crystal; space group; theory; result
Sr2Cu9Al; Cmmm; r²SCAN; "energy above hull (E_hull) 23 meV atom⁻¹; atomization energy per atom 3.61 eV/atom; electronic density of states at the Fermi level N(E_F) 0.45 per eV per atom; Sommerfeld constant without mass enhancement 12.7 mJ/(mol K²); volumetric mass density 6.68 g/cc"
Al3MoTi2; Cmmm; r²SCAN; "energy above hull (E_hull) 35 meV atom⁻¹; atomization energy per atom 4.68 eV/atom; electronic density of states at the Fermi level N(E_F) 0.57 per eV per atom; Sommerfeld constant without mass enhancement 8.10 mJ/(mol K²); volumetric mass density 4.83 g/cc"
Rh14IrPt; Amm2; r²SCAN; "energy above hull (E_hull) 33 meV atom⁻¹; atomization energy per atom 5.54 eV/atom; electronic density of states at the Fermi level N(E_F) 1.37 per eV per atom; Sommerfeld constant without mass enhancement 51.7 mJ/(mol K²); volumetric mass density 13.68 g/cc; formation energy with SOC 0.016 eV/atom"
Ag3RuLa4; P4/mmm; r²SCAN; "energy above hull (E_hull) 68 meV atom⁻¹; atomization energy per atom 4.07 eV/atom; electronic density of states at the Fermi level N(E_F) 0.84 per eV per atom; Sommerfeld constant without mass enhancement 15.92 mJ/(mol K²); volumetric mass density 7.74 g/cc"
Ga2Ag4MgCa; R-3m; r²SCAN; "energy above hull (E_hull) 124 meV atom⁻¹; atomization energy per atom 2.79 eV/atom; electronic density of states at the Fermi level N(E_F) 0.32 per eV per atom; Sommerfeld constant without mass enhancement 6.08 mJ/(mol K²); volumetric mass density 6.98 g/cc"
Zn2Mg7Ca3; R-3m; r²SCAN; "energy above hull (E_hull) 31 meV atom⁻¹; atomization energy per atom 1.88 eV/atom; electronic density of states at the Fermi level N(E_F) 0.59 per eV per atom; Sommerfeld constant without mass enhancement 16.6 mJ/(mol K²); volumetric mass density 2.30 g/cc"
AlNi4Zr2Si3; P-4m2; r²SCAN; "energy above hull (E_hull) 37 meV atom⁻¹; atomization energy per atom 5.57 eV/atom; electronic density of states at the Fermi level N(E_F) 0.43 per eV per atom; Sommerfeld constant without mass enhancement 10.2 mJ/(mol K²); volumetric mass density 6.37 g/cc"
EuRh2Si2; I4/mmm; r²SCAN; "energy above hull (E_hull) 0.0 meV atom⁻¹; atomization energy per atom 5.55 eV/atom; electronic density of states at the Fermi level N(E_F) 0.53 per eV per atom; Sommerfeld constant without mass enhancement 6.20 mJ/(mol K²); volumetric mass density 8.05 g/cc"